First-principles data

* Cs2NiPd29S4 [P1]: DFT-r2SCAN unit-cell volume 658.4 Å³, number of atoms in the cell 36, volume per atom 18.29 Å³
* NiAs-type chromium antimonide: MACE-MPA-0 (machine-learned potential) unit-cell volume 84.92 Å³, number of atoms in the cell 4, volume per atom 21.23 Å³
* Sr<sub>2</sub>TiSnO<sub>6</sub> [#87]: MACE-MPA-0 (machine-learned potential) unit-cell volume (Z = 2) 258.4 Å³
* h-BN [P63/mmc]: DFT (LDA) unit-cell volume 34.19 Å³, number of formula units Z 2, volume per atom 8.546 Å³
* TlGaF<sub>6</sub> [#149]: optB86b-vdW unit-cell volume 106.1 Å³, number of formula units Z 1
* Ti6PdPb [Pm-3]: DFT-r2SCAN unit-cell volume 137.3 Å³, number of atoms in the cell 8, volume per atom 17.17 Å³
* Cs2Ag2TiS4 [P42/mcm]: r²SCAN+rVV10 unit-cell volume 490.3 Å³, number of formula units Z 2, volume per atom 27.24 Å³
* AgHf<sub>2</sub>Ti [#123]: MACE-MPA-0 (machine-learned potential) unit-cell volume 79.24 Å³, number of atoms in the cell 4
* KOH [P21/c]: r²SCAN0 unit-cell volume (Z = 4) 161.3 Å³
* ZrTa<sub>3</sub>P<sub>4</sub> [#187]: DFT-r2SCAN unit-cell volume (8 atoms) 132.2 Å³
* TiGe [F-43m]: revTPSS unit-cell volume 194.0 Å³, number of atoms in the cell 8
* Sr<sub>3</sub>CaAl<sub>4</sub>O<sub>10</sub> [#1]: DFT-PBEsol unit-cell volume 217.9 Å³, number of formula units Z 1
* TlHgF2 [P-1]: r²SCAN+rVV10 unit-cell volume 157.7 Å³, number of formula units Z 2
* SrFeCuAs<sub>2</sub> [#66]: DFT-r2SCAN unit-cell volume (20 atoms) 397.6 Å³
* Mg<sub>2</sub>AlCr<sub>3</sub>S<sub>8</sub> [#166]: DFT-r2SCAN unit-cell volume (hexagonal axes) 790.4 Å³, number of atoms in the cell 42, volume per atom 18.82 Å³
* RaAg<sub>2</sub>SiS<sub>4</sub> [#23]: DFT-r2SCAN unit-cell volume (Z = 2) 386.4 Å³
* Al<sub>2</sub>PN [#115]: DFT (LDA) unit-cell volume (4 atoms) 57.99 Å³, volume per atom 14.50 Å³
* Na<sub>5</sub>Au<sub>4</sub>Zn<sub>4</sub> [#87]: DFT-r2SCAN unit-cell volume (26 atoms) 545.2 Å³
* Cs2W3O9(TeO3) [P63]: r²SCAN0 unit-cell volume (36 atoms) 576.4 Å³
* TiPdAl [#194]: DFT-r2SCAN unit-cell volume (6 atoms) 92.04 Å³
* Sr2CuSn3 [Cm]: DFT-r2SCAN unit-cell volume (Z = 2) 334.0 Å³
* HgIn<sub>4</sub>As<sub>4</sub>S [#160]: DFT-r2SCAN unit-cell volume (hexagonal axes) 842.7 Å³, number of atoms in the cell 30
* KNi<sub>3</sub>F<sub>7</sub> [#74]: PBE+U unit-cell volume (44 atoms) 560.1 Å³, volume per atom 12.73 Å³
* K2NiF4-type distrontium ruthenate: LAK unit-cell volume 198.4 Å³, number of atoms in the cell 14